| Formula | Space group | Method | Total magnetic moment per formula unit [μB] |
|---|---|---|---|
| AlZr6N4 (aluminum zirconium nitride) | P63/mmc | r²SCAN | 0.00 |